At the DFT-PBEsol level, SrCuP (P63/mmc) shows a bulk modulus of 73 GPa.

At the r2SCAN+rVV10, from the optical spectrum level, C2Cl2Nb4P (R3m) (wavelength: 633, thickness: 10) shows a ħω_p (Drude) of 4.01 eV.

According to rev-vdW-DF2, a 2D form of Bi2GeTe4 (R-3m) (number of layers: 2) has a cleavage energy of 0.33 J/m2.

At the DFT-r2SCAN level, ZnAl2Te4 (I-42m) shows an electronic contribution to the dielectric constant from r2SCAN of 6.82.

According to DFT-r2SCAN, Ca2Ni4Zn13 (R3m) has a volumetric mass density of 6.90 g/cm3, an energy relative to competing phases of 14 meV per atom, a cohesive energy per atom of 2.48 eV per atom and an electronic DOS g(EF) of 0.42 per eV per atom.

According to PET-OMat-S (machine-learned potential), AsCd6P3 (R-3m) has a mean atomic volume of 25.3 Å^3/atom.

According to DFT-HSE06, CaPb2TeO6 (P21/c) has a theoretical Eg (direct) of 4.20 eV.

According to optB86b-vdW, 2H-S2Sn ((0001) in-plane biaxial strain of +2%) has a hole conductivity effective mass (directional harmonic mean) of 0.412 mₑ, a strain energy per atom of 7.539 meV per atom and a mean in-plane stress (negative in compression) of 2.616 GPa.

At the DFT-r2SCAN level, Al3AsP2 (I-4m2) shows an E_f of -0.70 eV per atom.

According to DFT-r2SCAN, CaN4TiZr2 (Cmmm) has a volumetric mass density of 5.76 g/cm3, a cohesive energy per atom of 6.48 eV per atom and an electronic DOS g(EF) of 0.256 per eV per atom.

At the DFT-r2SCAN level, GdIr2P (P6222) (remark: the magnetic order is undecided) shows a magnetization M of 1.76 μ_B/atom.

According to DFT-r2SCAN, GeNi2PY (I4mm) has an electrical resistivity of a square nanowire 8 nm wide at 300 K (r2SCAN) of 19.6 micro-ohm cm.

At the DFT-HSE06 level, CsLuO8W2 (P-3m1) shows an E_f of -2.58 eV per atom.

According to DFT-r2SCAN, EuNaO2 (I41/amd) has an E_f of -2.57 eV per atom.

According to DFT-r2SCAN, GeO4Ti (P21212) has a volumetric mass density of 5.28 g/cm3, an energy relative to competing phases of 48 meV per atom and a cohesive energy per atom of 5.85 eV per atom.

According to r2SCAN with independent particles and HSE06's gap, Ba2CuO2F (R-3m) has an independent-particle electronic dielectric constant of 3.31, an Abbe no. of 20.8, a spread of the absorption onset energy E_onset between polarisations of 0.09 eV and a linear absorption coefficient at a wavelength of 589 nm of 0.00 per μm.